r²SCAN+U gives CoP4O11 (P21/c) an electron band mass of 35.00 m_e.
r2SCAN meta-GGA predicts that CrNb4S8 (No. 194) has a shear elastic modulus of 66.2 GPa, a Young's modulus (Y) of 157 GPa, a negative ratio of transverse to axial strain of 0.19, a crystal density of 4.83 g/cm³, a bulk modulus B of 80.0 GPa and a universal elastic anisotropy (AU) of 0.27.
HSE06 hybrid DFT gives interstitial platinum (Pt_i) in La2Si2O7 glass (remark: this method missed its lab check; a learned potential made the glass) a trap level σ over sites (vertical transition -1 → 0, energies from Ev) of 0.59 eV.
optB86b-vdW predicts that ThCr2Ge2 (No. 139) has a D(E) averaged from about 0.2 eV below to about 0.2 eV above EF of 0.712 states/eV per atom and a maximum spin magnetic moment on a single atom of 2.462 Bohr magnetons.
r2SCAN meta-GGA predicts that Y4Ni4Ga (C2/m) has an elastic constant C46 of -3.9 GPa.
HSE06 hybrid DFT predicts that Al on Mg's site in Li2MgSi (P-43m) (site 3c at 0 0.5 0.5) has a (+/0) CTL above the VBM of 0.48 eV and a (+/0) CTL below the CBM of 0.02 eV.
r2SCAN meta-GGA predicts that φ-Mn3Al10 has an a-axis thermal pressure coefficient at room temperature of 4.1 MPa/K, a thermal pressure slope ∂Pth/∂T along b at room temperature of 4.1 MPa/K and a ∂Pc/∂T at constant strain at room temperature of 3.9 MPa/K.
PET-OMat-S (machine-learned potential) predicts that CdHgS2 (P-4m2) has a volume of 27 A^3/atom.
r2SCAN meta-GGA predicts that CsSmO2 (P63/mmc) has a mean Bader atomic volume of cesium of 29.6 Å3, a mean Bader atomic volume of samarium of 16.2 Å3 and a mean Bader atomic volume of oxygen of 16.2 Å3.
r2SCAN meta-GGA predicts that Ca2RuO4 (No. 64) (under 8 GPa) has a longest center-to-vertex distance in the O coordination polyhedron of 2.232 Å and a volumetric strain of -4.558 %.
rev-vdW-DF2 predicts that AlInS3 (R3m) has a directionally averaged hole effective mass (harmonic mean) of 0.614 m_e.
r²SCAN+rVV10 gives CuAu-ordered GaSb0.5As0.5 (No. 115) a bulk modulus B0 of 64 GPa.
isotropic Eliashberg theory in PBEsol, with spin-orbit coupling gives Sc6OsBi2 (No. 189) a superconducting critical temperature Tc (isotropic Migdal–Eliashberg, SOC included) of 2.2 K.
r2SCAN meta-GGA predicts that Hf4GaSnN2 (No. 187) has an elastic constant C11 of 284 GPa, an elastic constant C12 of 89.7 GPa, an elastic constant C13 of 119 GPa, an elastic constant C33 of 273 GPa and an elastic constant C44 of 112 GPa.
r²SCAN with spin–orbit coupling predicts that holes in GeOSe (No. 14) has a max. power factor/τ (T = 300 K) of 6.4 ×10¹⁰ W/(m K² s), a max. power factor/τ (T = 600 K) of 11 ×10¹⁰ W/(m K² s) and a max. power factor/τ (T = 900 K) of 14 ×10¹⁰ W/(m K² s).
r2SCAN meta-GGA gives Y2Zn3Ga2 (No. 12) a Re(ε) at 633 nm of -0.84 and an ε2 at 633 nm of 21.